{"formula": "RbPtO6I", "sg": "P-31c", "xc": "r²SCAN", "unit cell volume [Å³]": 298.6, "number of atoms in the cell": 18, "volume per atom [Å³]": 16.59}
{"formula": "Nb2Ru", "sg": "I4/mcm, #140", "xc": "MACE-MPA-0 (machine-learned potential)", "unit cell volume (12 atoms) [Å³]": 206.2}